With r2SCAN+U, we obtain for Cr2O3 in #15 a volume of the unit cell of 202.2 Å³, a number of atoms in the cell of 20 and a volume per atom of 10.11 Å³.
With DFT (r2SCAN), we obtain for LaMn2Si in #160 a volume of the unit cell (hexagonal axes) of 249.4 Å³, a number of formula units Z of 3 and a volume per atom of 20.78 Å³.
With MACE-MPA-0 (machine-learned potential), we obtain for Sn2SiGe3 in #156 a volume of the unit cell (6 atoms) of 158.6 Å³ and a volume per atom of 26.43 Å³.
With r2SCAN+rVV10, we obtain for NaAcSn2Br8 in #10 a volume of the unit cell (Z = 1) of 422.8 Å³.